Computed values

Formula & Space group & measured & Method & Result \\
\hline
Rb2(C6HO4Cl2)2(C6H2O4Cl2)·6H2O & P-1 & - & r2SCAN+rVV10 & rigidity modulus 11.1 GPa; Young's modulus of elasticity 28.5 GPa; Poisson ratio (ν) 0.29; mass per unit volume 2.22 g/cm³; bulk modulus 20.8 GPa; universal anisotropy index A^U 2.7 \\
Sr2GeTe2S2 & P2_1/m & - & r2SCAN+rVV10 & rigidity modulus 20.1 GPa; Young's modulus of elasticity 50.9 GPa; Poisson ratio (ν) 0.26; mass per unit volume 4.69 g/cm³; bulk modulus 35.9 GPa; universal anisotropy index A^U 0.48 \\
tetragonal PdO & - & density 8.3 g/cm³ & r²SCAN & rigidity modulus 36.4 GPa; Young's modulus of elasticity 102 GPa; Poisson ratio (ν) 0.41; mass per unit volume 8.13 g/cm³; bulk modulus 172 GPa; universal anisotropy index A^U 2.2 \\
C12H28Br12Cu6N4Pb & R-3 & - & r2SCAN+rVV10 & rigidity modulus 8.1 GPa; Young's modulus of elasticity 21.7 GPa; Poisson ratio (ν) 0.34; mass per unit volume 3.63 g/cm³; bulk modulus 23.0 GPa; universal anisotropy index A^U 0.81 \\
LuNiSn & Pnma & - & r²SCAN & rigidity modulus 47 GPa; Young's modulus of elasticity 124 GPa \\
Ti2Cu3 & P4/nmm & - & r²SCAN & rigidity modulus 65.8 GPa; Young's modulus of elasticity 172 GPa; Poisson ratio (ν) 0.31; mass per unit volume 7.02 g/cm³; bulk modulus 151 GPa; universal anisotropy index A^U 1.9 \\
BeGa2SiN4 & I-42m & - & r²SCAN & rigidity modulus 139 GPa; Young's modulus of elasticity 343 GPa \\
NaNpN2 & C2/m & - & r²SCAN & rigidity modulus 47.8 GPa; Young's modulus of elasticity 120 GPa; Poisson ratio (ν) 0.25; mass per unit volume 7.90 g/cm³; bulk modulus 70.5 GPa; universal anisotropy index A^U 2.2 \\
CaMgNi2H6 & Fm-3m & - & GGA-PBEsol & rigidity modulus 50 GPa; Young's modulus of elasticity 129 GPa \\
Ca2Au2Sb & Immm & - & r2SCAN+rVV10 & rigidity modulus 12.9 GPa; Young's modulus of elasticity 36.1 GPa; Poisson ratio (ν) 0.40; mass per unit volume 8.14 g/cm³; bulk modulus 62.5 GPa; universal anisotropy index A^U 11 \\
SrSc2Te4 & Cmcm & - & r2SCAN+rVV10 & rigidity modulus 24.7 GPa; Young's modulus of elasticity 63.4 GPa; Poisson ratio (ν) 0.29; mass per unit volume 5.32 g/cm³; bulk modulus 49.3 GPa; universal anisotropy index A^U 0.51 \\
ZnMoO4 & P2/c & - & r2SCAN+rVV10 & rigidity modulus 45 GPa; Young's modulus of elasticity 123 GPa \\
ZnGa2GeN4 & I-42m & - & r²SCAN & rigidity modulus 108 GPa; Young's modulus of elasticity 273 GPa \\
In3AsTeSe2 & Cm & - & r2SCAN+rVV10 & rigidity modulus 16.9 GPa; Young's modulus of elasticity 43.1 GPa; Poisson ratio (ν) 0.27; mass per unit volume 5.39 g/cm³; bulk modulus 31.5 GPa; universal anisotropy index A^U 1.1 \\
Lu7Pt16Cu8Al & P4/mmm & - & r²SCAN & rigidity modulus 71 GPa; Young's modulus of elasticity 188 GPa \\
MgIn2S4 & Fd-3m & - & r2SCAN+rVV10 & rigidity modulus 27 GPa; Young's modulus of elasticity 73 GPa \\